Computed values

DFT (r2SCAN) gives Cs₂(O₃)₂(O₂)Cl₂ (Cmmm, No. 65) a unit cell volume of 609.1 Å³ and a number of atoms in the cell of 24. MACE-MPA-0 (machine-learned potential) gives FeCo₃Ga₄ (P4/mmm, No. 123) a unit cell volume of 96.39 Å³, a number of atoms in the cell of 8 and a volume per atom of 12.05 Å³. rVV10 predicts that C4Br4S3 (P-1) has a unit cell volume of 492.3 Å³ and a number of formula units Z of 2. DFT (r2SCAN) gives Cu₈Se₅S (F4̄3m, No. 216) a unit cell volume of 1025 Å³ and a number of formula units Z of 4. hybrid DFT (HSE06) gives Ga2Al3As3Sb2 (Imm2) a unit cell volume of 507.0 Å³, a number of formula units Z of 2 and a volume per atom of 25.35 Å³. EAM (force field) predicts that Co3NiFe4 (Im-3m) has a unit cell volume (Z = 2) of 182.6 Å³. DFT (r2SCAN) predicts that CuNiO(SO₄) (C2/c, No. 15) has a unit cell volume (32 atoms) of 346.2 Å³ and a volume per atom of 10.82 Å³. DFT (r2SCAN) predicts that CoNi5 (Cmmm) has a unit cell volume (12 atoms) of 126.7 Å³ and a volume per atom of 10.56 Å³. DFT (r2SCAN) predicts that K₂Np₃VO₁₂ (C2/m, No. 12) has a unit cell volume of 614.9 Å³ and a number of atoms in the cell of 36. DFT (r2SCAN) predicts that TaVCr₄Ga₂ (I4/mmm, No. 139) (remark: doubtful) has a unit cell volume of 225.1 Å³ and a number of formula units Z of 2. PET-OMat-S (machine-learned potential) gives BiCo₂F₉ (P321, No. 150) a unit cell volume (12 atoms) of 179.7 Å³. PET-MAD (a learned potential that was trained on r2SCAN), at its own relaxed structure and not DFT's gives CrB-type ScSi (Cmcm, No. 63) a unit cell volume (Z = 4) of 144.2 Å³.